* Sc3MgC (Pm-3m): DFT-r2SCAN G 65.7 GPa, Young's modulus E 158 GPa, ν 0.20, volumetric mass density 2.91 g/cm3, B 88.0 GPa, universal elastic anisotropy (AU) 0.01
* Sc2Te2Se (No. 70): DFT-r2SCAN G 28 GPa, Young's modulus E 70 GPa
* Ag6PdF8 (silver palladium fluoride) (No. 162): DFT-r2SCAN G 13.2 GPa, Young's modulus E 36.9 GPa, ν 0.40, volumetric mass density 6.90 g/cm3, B 53.3 GPa, universal elastic anisotropy (AU) 0.86
* Sc2Rh6B (Fm-3m): DFT-r2SCAN G 101 GPa, Young's modulus E 261 GPa, ν 0.30, volumetric mass density 9.44 g/cm3, B 214 GPa, universal elastic anisotropy (AU) 0.09
* ScZrTa3C5 (R3m): DFT-r2SCAN G 209 GPa, Young's modulus E 501 GPa
* MgRhSn4 intermetallic (No. 140): DFT-r2SCAN G 24.1 GPa, Young's modulus E 64.9 GPa, ν 0.34, volumetric mass density 7.46 g/cm3, B 69.5 GPa, universal elastic anisotropy (AU) 2.6
* Ag4Al7 intermetallic (No. 12): DFT-r2SCAN G 42.2 GPa, Young's modulus E 111 GPa, ν 0.31, volumetric mass density 5.74 g/cm3, B 99.8 GPa, universal elastic anisotropy (AU) 0.13
* IrPd3Al4 intermetallic (No. 123): DFT-r2SCAN G 67.3 GPa, Young's modulus E 180 GPa, ν 0.34, volumetric mass density 9.18 g/cm3, B 187 GPa, universal elastic anisotropy (AU) 2.2
* Sc8PdZn2 intermetallic (No. 12): DFT-r2SCAN G 27.1 GPa, Young's modulus E 72.0 GPa, ν 0.33, volumetric mass density 4.24 g/cm3, B 70.2 GPa, universal elastic anisotropy (AU) 1.6
* Ca3BiP (Pnma): r²SCAN+rVV10 G 22.4 GPa, Young's modulus E 56.9 GPa, ν 0.27, volumetric mass density 3.86 g/cm3, B 41.3 GPa, universal elastic anisotropy (AU) 0.19
* Zr3AuC (zirconium gold carbide) (No. 63): DFT-r2SCAN G 72.8 GPa, Young's modulus E 188 GPa, ν 0.29, volumetric mass density 8.83 g/cm3, B 148 GPa, universal elastic anisotropy (AU) 0.19
* Li5TlCl8 (lithium thallium chloride) (No. 65): DFT-r2SCAN G 13 GPa, Young's modulus E 33 GPa
* DyScSb (P4/nmm): r²SCAN+rVV10 G 48.1 GPa, Young's modulus E 119 GPa, ν 0.24, volumetric mass density 7.23 g/cm3, B 77.1 GPa, universal elastic anisotropy (AU) 0.40
* lanthanum(III) molybdate (No. 15): DFT-r2SCAN G 29.1 GPa, Young's modulus E 75.0 GPa, ν 0.29, volumetric mass density 4.87 g/cm3, B 57.1 GPa, universal elastic anisotropy (AU) 0.50; vs measured: density = 4.77 g/cm³ (given as specific gravity)
* HfZr3Sb4 (hafnium zirconium antimonide) (No. 146): DFT-r2SCAN G 61.3 GPa, Young's modulus E 155 GPa, ν 0.27, volumetric mass density 8.61 g/cm3, B 112 GPa, universal elastic anisotropy (AU) 0.24
* CeFe2Si2 (cerium iron silicide) (No. 139): DFT-r2SCAN G 68.4 GPa, Young's modulus E 171 GPa, ν 0.25, volumetric mass density 6.22 g/cm3, B 116 GPa, universal elastic anisotropy (AU) 0.33